## Gd2Be2GeSi in P-6m2
r2SCAN meta-GGA results
bulk resistivity times mean free path along the axis where the product is largest: 32.6 ×10⁻¹⁶ Ω m²
transport spin polarization: 44 %